formula	symmetry	case	method	remark	result
Tb2PbTe	R-3m	temperature: 300	r²SCAN	-	share of the heat-carrying phonons' scattering that is by four-phonon collisions at 300 K by the Boltzmann equation in r2SCAN 15.3 %; free path beyond which half of the heat is carried at 300 K by the Boltzmann equation in r2SCAN 35.0 nm
AlPt<sub>6</sub>Rh	P4/mmm, tetragonal	-	r²SCAN	metallic, and in good metals electrons carry most of the heat	bulk over shear modulus 3.15; longitudinal sound speed 4.43 km/s; transverse sound speed 2.09 km/s; mean sound speed 2.35 km/s; Debye temperature 285 K; minimum lattice thermal conductivity 0.79 W/(m K)